Computed values

[DFT-r2SCAN] Al2CaP2Te [R3m, no. 160]: volume of the unit cell (hexagonal axes, 18 atoms) = 429.3 Å³, volume per atom = 23.85 Å³
[r2SCAN+U] Fe5O12Pr3 [Ia-3d, no. 230]: volume of the unit cell = 2050 Å³, number of atoms in the cell = 160, volume per atom = 12.81 Å³
[DFT-HSE06] FK3O4Se [P-43m, no. 215]: volume of the unit cell (Z = 1) = 172.3 Å³
[DFT-HSE06] MoTiCN [P2/m]: volume of the unit cell (Z = 2) = 77.96 Å³
[DFT-r2SCAN] NiV [Pm-3m, no. 221]: volume of the unit cell = 24.75 Å³, number of formula units Z = 1
[PET-OMat-S (machine-learned potential)] Nb5V2 [R-3m, no. 166]: volume of the unit cell (hexagonal axes, Z = 3) = 357.0 Å³
[PET-OMAD-S (machine-learned potential)] Se2SnTe2W [P-1, no. 2]: volume of the unit cell (Z = 2) = 337.8 Å³, volume per atom = 28.15 Å³
[r2SCAN+U] Na3Cu3O4 [P-1]: volume of the unit cell = 244.6 Å³, number of atoms in the cell = 20